Task: estimate the r2SCAN result for TiV2Co in Immm, no. 71.
Answer: Ti 3d orbital occupancy per atom 2.9, Ti 3d-band center vs. E_F (occupied states) -2.06 eV, V 3d orbital occupancy per atom 4.0, V 3d-band center vs. E_F (occupied states) -1.64 eV, Co 3d orbital occupancy per atom 7.8 and Co 3d-band center vs. E_F (occupied states) -2.61 eV

Q: What does r²SCAN with HSE06 band edges give for Pd deposited on GaP(110) (remark: this method failed a lab check: a barrier's change between two contacts on one III–V crystal; this method failed a lab check: a barrier's change between two nitrides or other such compounds on Si or Ge)?
A: The Schottky barrier height for electrons is 1.29 eV and the Schottky barrier height for holes is 0.95 eV.
When Pd on GaP is measured, the Schottky barrier for electrons is 1.33 eV (single crystal, (100) face, 3.8e+17 carriers per cm³, 300 K, 20-45 A Pd interlayer under Au, chemically deposited, photoelectric threshold).